DFT results

Within r2SCAN meta-GGA, Ac3IrPt2Sn3 [P-62m] is found to have a volume of the unit cell of 228.6 Å³ and a number of atoms in the cell of 9. Co3PdGeSi3 [R3, #146] was studied in r2SCAN meta-GGA, where its unit cell volume (hexagonal axes) equals 282.2 Å³ and its number of formula units Z equals 3. Ga5Pd [P-62m, #189] was studied in BEEF-vdW, where its volume of the unit cell equals 107.8 Å³ and its number of atoms in the cell equals 6. TiGeSi2O8 [Immm, #71] was studied in r2SCAN meta-GGA, where its conventional cell volume equals 211.6 Å³ and its number of atoms in the cell equals 24. Sr2H2(BH4)Br [R3m] was studied in r2SCAN meta-GGA, where its conventional cell volume (hexagonal axes) equals 471.9 Å³ and its number of atoms in the cell equals 30. SbNO [Cc] was studied in DFT (PBEsol), where its unit cell volume equals 241.1 Å³, its number of formula units Z equals 4 and its volume per atom equals 20.09 Å³. Within r2SCAN meta-GGA, Ca2Cs4Te3S [Cm, #8] is found to have a unit cell volume (20 atoms) of 948.6 Å³ and a volume per atom of 47.43 Å³. Pd10VTa [C2/m, #12] was studied in SevenNet-0 (machine-learned potential), where its volume of the conventional unit cell equals 368.5 Å³, its number of atoms in the cell equals 24 and its volume per atom equals 15.35 Å³. Within DFT (PBEsol), Hg3BeTe4 [R3m] is found to have a unit cell volume (hexagonal axes) of 754.2 Å³ and a number of formula units Z of 3. Within r2SCAN meta-GGA, ZrLi2O3 [Fddd, #70] is found to have a conventional cell volume (Z = 16) of 1001 Å³. Nb2TaN3 [Immm, #71] was studied in DFT (PBE), where its unit cell volume equals 131.9 Å³, its number of atoms in the cell equals 12 and its volume per atom equals 11.00 Å³. Ba3HfTi2O9 [Amm2] was studied in TPSS, where its unit cell volume (Z = 2) equals 408.2 Å³. AlNiGe2 [R-3m, #166] was studied in r2SCAN meta-GGA, where its unit cell volume (hexagonal axes) equals 1600 Å³ and its number of formula units Z equals 24. Within DFT (PBEsol), V2Hf [I4/mmm, #139] is found to have a volume of the unit cell (6 atoms) of 94.75 Å³. NaCl-type NaH was studied in PET-OMat-S (machine-learned potential), where its volume of the conventional unit cell equals 112.8 Å³ and its number of formula units Z equals 4. Within BEEF-vdW, NiHf [P21/m] is found to have a unit cell volume of 65.54 Å³ and a number of formula units Z of 2. Ni2Co2MoV [C2, #5] was studied in revPBE, where its conventional cell volume equals 144.5 Å³ and its number of atoms in the cell equals 12. Within r2SCAN meta-GGA, Ga3ZrY [Cmcm, #63] is found to have a unit cell volume of 402.4 Å³ and a number of formula units Z of 4. Within PBEsol+D3, ordered Mg0.5Cd0.5Te [I-42d, #122] is found to have a unit-cell volume (16 atoms) of 530.9 Å³. Within r2SCAN+rVV10, Sc2Ge4InGaTe10 [P3m1, #156] is found to have a volume of the conventional unit cell of 507.6 Å³ and a number of formula units Z of 1. Within PET-MAD-S 1.6 (machine-learned potential), Nb3AsP2 [Cm, #8] is found to have a unit-cell volume (Z = 4) of 396.0 Å³ and a volume per atom of 16.50 Å³. CrVB2 [Amm2, #38] was studied in HSE12s, where its unit cell volume equals 66.74 Å³ and its number of atoms in the cell equals 8. Within r2SCAN meta-GGA, Pd4Ge [P-1, #2] is found to have a unit-cell volume of 149.6 Å³ and a number of formula units Z of 2. Pd2RhY4 [R-3m, #166] was studied in r2SCAN meta-GGA, where its unit cell volume (hexagonal axes) equals 496.0 Å³, its number of formula units Z equals 3 and its volume per atom equals 23.62 Å³.